First-principles data

* orthorhombic AgGaSr (space group Pnma): r2SCAN visible light transmittance of a 10 nm film 25 %, width of the energy range where the principal components of Re ε differ in sign 0.00 eV, mean imaginary part of the interband dielectric function from 800 to 2500 nm 35
* tetragonal BCaN3Sr2 (space group P4/mmm): r2SCAN with spin–orbit coupling σ/τ (undoped, 900 K) 0.0042 ×10¹⁸ per Ω m s
* rhombohedral Cs3Pu3S8Sn (space group R-3m): r2SCAN+rVV10 Pu magnetic moment 4.63 Bohr magnetons, Sn magnetic moment 0.03 Bohr magnetons
* orthorhombic ferric arsenate (space group Pmn21): r2SCAN+U effective hole mass parallel to a 1.2 m_e, m*h,b 6.6 m_e, effective mass of holes in the c direction 9.8 m_e